Computed values

V on Zr's site in Zr3N4 (space group Pnma) (site 4c at 0.07 0.25 0.12) was studied in HSE, where its transition level above valence band (+1/0) equals 1.03 eV, its transition level below conduction band (+1/0) equals 0.96 eV, its transition level above valence band (0/-1) equals 1.45 eV and its transition level below conduction band (0/-1) equals 0.53 eV. Within HSE, interstitial S in Mg5CdS6 (space group C2/m) is found to have a transition level above valence band (+1/0) of 0.28 eV and a transition level below conduction band (+1/0) of 2.79 eV. A pair made of a Sr atom occupying a La lattice site and a F atom occupying an O lattice site in A-La<sub>2</sub>O<sub>3</sub> was studied in r²SCAN, where its transition level above valence band (0/-2) equals 4.32 eV. Within HSE, a N atom occupying an O lattice site in monoclinic BaBi<sub>2</sub>B<sub>4</sub>O<sub>10</sub> (space group #14) (site 4e at 0.13 0.66 0.4) is found to have a transition level above valence band (+3/+1) of 0.01 eV, a transition level below conduction band (+3/+1) of 4.69 eV, a transition level above valence band (+1/0) of 0.41 eV, a transition level below conduction band (+1/0) of 4.29 eV, a transition level above valence band (0/-1) of 1.72 eV and a transition level below conduction band (0/-1) of 2.98 eV. A S atom occupying an O lattice site in bixbyite In<sub>2</sub>O<sub>3</sub> was studied in HSE (remark: the host may rearrange around S_O(+4); S_O(+4) may not be converged), where its transition level above valence band (+4/+2) equals 0.81 eV and its transition level below conduction band (+4/+2) equals 1.79 eV. Within HSE, a Cu vacancy in monoclinic Cu<sub>2</sub>ZnSiTe<sub>3</sub>S (space group #8) is found to have a transition level above valence band (0/-1) of 0.03 eV and a transition level below conduction band (0/-1) of 1.07 eV. Within r2SCAN with HSE06 band edges, an O vacancy in orthorhombic YB<sub>3</sub>O<sub>6</sub> (space group #72) (site 16k at 0.15 0.4 0.15) is found to have a transition level above valence band (+2/0) of 3.42 eV, a transition level below conduction band (+2/0) of 3.51 eV, a transition level above valence band (0/-1) of 5.99 eV, a transition level below conduction band (0/-1) of 0.94 eV, a transition level above valence band (-1/-2) of 6.36 eV and a transition level below conduction band (-1/-2) of 0.57 eV. A Te vacancy in monoclinic Cu<sub>2</sub>Al<sub>2</sub>Te<sub>3</sub>Se (space group #5) (site 2a at 0 0.74 0) was studied in r2SCAN+rVV10 with HSE06 band edges (remark: further charges may be stable), where its transition level above valence band (+2/0) equals 0.34 eV, its transition level below conduction band (+2/0) equals 1.70 eV, its transition level above valence band (0/-2) equals 1.16 eV and its transition level below conduction band (0/-2) equals 0.88 eV. A S vacancy in orthorhombic CaSc<sub>2</sub>S<sub>4</sub> (space group #62) (site 4c at 0.47 0.25 0.28) was studied in HSE (remark: further charges may be stable), where its transition level above valence band (+2/+1) equals 2.17 eV and its transition level below conduction band (+2/+1) equals 0.10 eV. Sb on Al's site in InAl3Sb4 (space group P-43m) was studied in r2SCAN+rVV10 with HSE06 band edges, where its transition level above valence band (+2/+1) equals 0.40 eV, its transition level below conduction band (+2/+1) equals 1.10 eV, its transition level above valence band (+1/0) equals 0.81 eV and its transition level below conduction band (+1/0) equals 0.70 eV. Within HSE, N at an interstitial site in o-HfO<sub>2</sub> (space group #29) (remark: further charges may be stable) is found to have a transition level above valence band (+3/+1) of 1.41 eV, a transition level below conduction band (+3/+1) of 4.68 eV, a transition level above valence band (+1/0) of 2.20 eV, a transition level below conduction band (+1/0) of 3.89 eV, a transition level above valence band (0/-1) of 2.86 eV and a transition level below conduction band (0/-1) of 3.23 eV. C vacancy in C7H10N2 (space group P21/c) (site 4e at 0.24 0.66 0.52) was studied in r2SCAN+rVV10 with HSE06 band edges (remark: further charges may be stable; From another starting structure this defect rearranged the whole cell, so a lower form exists, its energies are upper limits, and its levels may be wrong), where its transition level above valence band (+1/0) equals 0.35 eV and its transition level below conduction band (+1/0) equals 3.95 eV.